First-principles data

Crystal, Method, Remark, Result
ZrN(100)/cubic TaN(100) stack, r2SCAN+rVV10, -, work of separation 3.36 J m-2; shortest distance across the interface 2.23 angstrom; Φ(film) − Φ(substrate) -1.02 eV
YAg(110)/CoAl(110) stack, r2SCAN+rVV10, -, work of separation 3.00 J m-2; shortest distance across the interface 2.50 angstrom; Φ(film) − Φ(substrate) -1.54 eV
PtSi(011)/GeS(100) stack, r2SCAN+rVV10, this method failed a lab check: work of separation, work of separation 0.79 J m-2
"P42/mnm RuO2(100) on I4/mmm Pt2Si(101), fit 2", r2SCAN+rVV10, -, work of separation 1.55 J m-2; shortest distance across the interface 1.66 angstrom; Φ(film) − Φ(substrate) 0.736 eV
ScSe(100)/TiN(100) stack, r2SCAN+rVV10, -, work of separation 0.791 J m-2; shortest distance across the interface 2.23 angstrom; Φ(film) − Φ(substrate) 0.443 eV
Sr3GeO(100)/c-BN(110) stack, r2SCAN+rVV10, -, work of separation 0.681 J m-2; shortest distance across the interface 2.71 angstrom; dipole potential step across the interface -1.55 eV
CdTe(110)/tetragonal ZrO2(100) stack, r2SCAN+rVV10, -, work of separation 0.47 J m-2; shortest distance across the interface 2.26 angstrom; dipole potential step across the interface 0.97 eV
ScRh3(100)/Ba2Nb5O9(001) stack, r2SCAN+rVV10, -, work of separation 2.14 J m-2; shortest distance across the interface 2.33 angstrom; Φ(film) − Φ(substrate) 1.94 eV
Bi2Al4O9(001)/ZnSb(100) stack, r2SCAN+rVV10, -, work of separation 0.63 J m-2; shortest distance across the interface 2.00 angstrom; dipole potential step across the interface -1.53 eV
cubic CdSe(110)/NbRuSb(110) stack, r2SCAN+rVV10, -, work of separation 1.66 J m-2; shortest distance across the interface 2.56 angstrom; dipole potential step across the interface 0.11 eV
monoclinic MoO2(10-1)/Ni2Si(001) stack, r2SCAN+rVV10, -, work of separation 2.17 J m-2; shortest distance across the interface 1.63 angstrom; Φ(film) − Φ(substrate) 1.13 eV
RuB2(110)/SiGe(110) stack, r2SCAN+rVV10, this method failed a lab check: work of separation, work of separation 2.98 J m-2
Tm2O3(110)/ZrOS(110) stack, r2SCAN+rVV10, -, work of separation 1.39 J m-2; shortest distance across the interface 1.95 angstrom; dipole potential step across the interface -2.27 eV
Al(100)/AcCl3(10-11) stack, r2SCAN+rVV10, this method failed a lab check: work of separation, work of separation 0.19 J m-2
AlInAs2(112) [zincblende (110)]/WS2(0001) stack, r2SCAN+rVV10, -, work of separation 0.24 J m-2; shortest distance across the interface 3.29 angstrom; dipole potential step across the interface -0.03 eV
HfS2(0001)/CuInTe2(001) stack, r2SCAN+rVV10, -, work of separation 0.144 J m-2; shortest distance across the interface 3.47 angstrom; dipole potential step across the interface 0.139 eV